{"compound": "As1 S2", "space_group": "P2_1", "system": "Cl substituting for S (Cl(S)), crystallographic site 2a located at 0.32, 0.51, 0.44", "method": "r2SCAN+rVV10 with HSE06 band edges", "transition level above valence band (+1/-1) [eV]": 1.11, "transition level below conduction band (+1/-1) [eV]": 0.95}